Simulation summary

zircon-type lutetium orthovanadate by DD-r2SCANH with spin-orbit coupling → theoretical Eg 5.45 eV [experimental value: band gap 3.8 eV (single crystal)]
Cd₂SnSiP₄ (I4̄) by r²SCAN → Cd-projected mean phonon frequency 99 1/cm, Sn-projected mean phonon frequency 136 1/cm, Si-projected mean phonon frequency 345 1/cm, P-projected mean phonon frequency 292 1/cm